Calculated properties

According to r2SCAN, MoO3 in Pm-3m has a unit cell volume (Z = 1) of 54.44 Å³ and a volume per atom of 13.61 Å³.
According to r2SCAN, CdMn2SnS4 in Cmmm has a unit-cell volume (16 atoms) of 321.3 Å³.
At the SCAN+rVV10 level, Al in Pa-3 shows a volume of the unit cell (8 atoms) of 134.9 Å³ and a volume per atom of 16.86 Å³.
According to r2SCAN+D3(BJ)-ATM, Hf2Sc3N4 in R-3m has a volume of the unit cell (hexagonal axes, Z = 3) of 345.9 Å³.
According to MACE-MPA-0 (machine-learned potential), Cd3Mg3S4Te2 in P3m1 has a conventional cell volume (Z = 1) of 341.4 Å³.
According to TM, NiIn2 in Fm-3m has a unit-cell volume of 229.6 Å³ and a number of formula units Z of 4.
According to PBEsol, Na3Ag3P2 in Pmmm has a conventional cell volume (Z = 1) of 196.5 Å³.
At the r2SCAN+D3(BJ) level, SnSeS in P3m1 shows a cell volume (Z = 4) of 295.2 Å³.
According to PBE, BeLi2Br4 in I-42m has a unit cell volume of 381.9 Å³ and a number of atoms in the cell of 14.
At the optB88-vdW level, tetragonal rutile SnO2 shows a volume of the conventional unit cell (Z = 2) of 74.64 Å³.
According to LDA, Pt2NiIn in C2/m has a cell volume of 117.8 Å³ and a number of formula units Z of 2.
At the LDA level, TiZrN2Cl2 in Pmm2 shows a cell volume of 102.8 Å³ and a number of atoms in the cell of 6.
According to PBEsol, BaN2 in C2/c has a unit cell volume (Z = 4) of 213.1 Å³.
According to Stillinger-Weber (force field), Hg2CdS3 in Imm2 has a unit cell volume (Z = 2) of 300.4 Å³.
At the r2SCAN level, Sr3Mg4Pd4 in Immm shows a unit-cell volume of 518.1 Å³ and a number of formula units Z of 2.
According to r2SCAN0, Ag8Bi7RuF32 in I4/mmm has a cell volume V (96 atoms) of 1424 Å³ and a volume per atom of 14.83 Å³.
According to PBEsol, Ti5Si in Cmmm (remark: doubtful: it relaxed to a cell whose proportions differ from the given one's by over 8%) has a cell volume V of 187.0 Å³ and a number of formula units Z of 2.
At the r2SCAN+U level, Cs3VBr2Cl3 in Cmcm shows a volume of the conventional unit cell of 1266 Å³ and a number of formula units Z of 4.
According to r2SCAN+rVV10, ZnS2 in P-421m has a cell volume of 120.2 Å³ and a number of formula units Z of 2.
According to MACE-MPA-0 (machine-learned potential), PdRh4 in Immm has a conventional cell volume (10 atoms) of 143.6 Å³ and a volume per atom of 14.36 Å³.
At the PBEsol level, Rb2TeAt6 in I4/m shows a cell volume (Z = 2) of 799.3 Å³ and a volume per atom of 44.41 Å³.
According to PBEsol, Au4YMg in F-43m has a unit cell volume (Z = 4) of 467.1 Å³.
At the optB86b-vdW level, InBaN in P4/nmm shows a cell volume V (6 atoms) of 141.4 Å³.
At the PBEsol level, rock-salt SnSe in Fm-3m shows a unit-cell volume (Z = 4) of 210.5 Å³.